{"compound": "CoZr in contact with a-SiO2", "method": "r²SCAN with HSE06 band edges", "remark": "a learned potential made the glass; doubtful", "hole injection barrier [eV]": 5.81}
{"compound": "crystalline Zr3TiC4 in contact with a-HfO2, interfacial oxygen 7 nm⁻²", "method": "r²SCAN with HSE06 band edges", "remark": "a learned potential made the glass; doubtful", "hole injection barrier [eV]": 4.18}
{"compound": "amorphous Hf0.7Sr0.3O1.03N0.44 on GaN", "method": "r²SCAN with hybrid band edges", "remark": "a learned potential made the glass", "VBO (GaN − Hf0.7Sr0.3O1.03N0.44) [eV]": -0.444}
{"compound": "Hf3V in contact with a-HfSiO4", "method": "r²SCAN with HSE06 band edges", "remark": "a learned potential made the glass; doubtful", "hole injection barrier [eV]": 4.725}
{"compound": "I4/m Nb4N5(001)/Fm-3m PbSe(100) contact", "method": "r²SCAN+rVV10 with HSE06 band edges", "remark": "this method failed a lab check: a barrier's change between two metals on one substrate", "hole injection barrier [eV]": 0.980}
{"compound": "crystalline Mo3W in contact with a-Al2O3, interfacial oxygen 7 nm⁻²", "method": "r²SCAN with HSE06 band edges", "remark": "a learned potential made the glass; doubtful", "hole injection barrier [eV]": 3.166}
{"compound": "amorphous Nb2Zr2O9 on GaN", "method": "r²SCAN with hybrid band edges", "remark": "a learned potential made the glass", "VBO (GaN − Nb2Zr2O9) [eV]": 1.253}
{"compound": "crystalline Mo3Ta in contact with a-ZrO2, interfacial oxygen 2 nm⁻²", "method": "r²SCAN with HSE06 band edges", "remark": "a learned potential made the glass; doubtful", "hole injection barrier [eV]": 3.954}
{"compound": "Ni in contact with a-HfO2", "method": "r²SCAN with HSE06 band edges", "remark": "a learned potential made the glass; doubtful", "hole injection barrier [eV]": 3.657}
{"compound": "4H-SiC–a-Al0.8Ga0.2O1.5 interface", "method": "r²SCAN with hybrid band edges", "remark": "a learned potential made the glass", "VBO (4H-SiC − Al0.8Ga0.2O1.5) [eV]": 2.971}
{"compound": "crystalline Ta3TiN4 in contact with a-HfO2, interfacial oxygen 2 nm⁻²", "method": "r²SCAN with HSE06 band edges", "remark": "a learned potential made the glass; doubtful", "hole injection barrier [eV]": 3.947}
{"compound": "BiGa in contact with a-ZrO2", "method": "r²SCAN with HSE06 band edges", "remark": "a learned potential made the glass; doubtful", "hole injection barrier [eV]": 3.947}
{"compound": "crystalline ZrC in contact with a-Al2O3, interfacial oxygen 2 nm⁻²", "method": "r²SCAN with HSE06 band edges", "remark": "a learned potential made the glass; doubtful", "hole injection barrier [eV]": 4.864}
{"compound": "Im-3m W(111)/Pnma SnS(100) contact", "method": "r²SCAN+rVV10 with HSE06 band edges", "remark": "this method failed a lab check: a barrier's change between two metals on one substrate", "hole injection barrier [eV]": 0.86}
{"compound": "4H-SiC–a-Y0.7B0.3O1.5 interface", "method": "r²SCAN with hybrid band edges", "remark": "a learned potential made the glass", "VBO (4H-SiC − Y0.7B0.3O1.5) [eV]": 2.552}
{"compound": "crystalline Cu3Pt in contact with a-ZrO2, interfacial oxygen 7 nm⁻²", "method": "r²SCAN with HSE06 band edges", "remark": "a learned potential made the glass; doubtful", "hole injection barrier [eV]": 1.962}
{"compound": "GaN–a-Ba2Ga2O5 interface", "method": "r²SCAN with hybrid band edges", "remark": "a learned potential made the glass", "VBO (GaN − Ba2Ga2O5) [eV]": 0.542}
{"compound": "crystalline TaC in contact with a-HfO2, interfacial oxygen 7 nm⁻²", "method": "r²SCAN with HSE06 band edges", "remark": "a learned potential made the glass; doubtful", "hole injection barrier [eV]": 3.864}
{"compound": "largely disordered Sr3V on amorphous HfO2 with 2 O/nm² between them", "method": "r²SCAN with HSE06 band edges", "remark": "a learned potential made the glass; doubtful", "hole injection barrier [eV]": 4.611}
{"compound": "GaN–a-La0.9Ca0.1O1.45 interface", "method": "r²SCAN with hybrid band edges", "remark": "a learned potential made the glass", "VBO (GaN − La0.9Ca0.1O1.45) [eV]": 0.152}
{"compound": "NbTl on amorphous HfSiO4", "method": "r²SCAN with HSE06 band edges", "remark": "a learned potential made the glass; doubtful", "hole injection barrier [eV]": 4.554}
{"compound": "P63/mmc V2AlC(0001) on Fm-3m PbS(100), fit 3", "method": "r²SCAN+rVV10 with HSE06 band edges", "remark": "this method failed a lab check: a barrier's change between two metals on one substrate", "hole injection barrier [eV]": 0.0989}
{"compound": "RuO2(110)/1L BiOCl contact", "method": "r²SCAN+rVV10 with HSE06 band edges", "remark": "the sheet didn't stay whole; this method failed a lab check: a barrier's change between two contacts, against spectra", "hole injection barrier [eV]": 3.01}
{"compound": "Pnma PtSi(011)/I4/mcm TlInSe2(110) contact", "method": "r²SCAN+rVV10 with HSE06 band edges", "remark": "this method failed a lab check: a barrier's change between two metals on one substrate", "hole injection barrier [eV]": 1.00}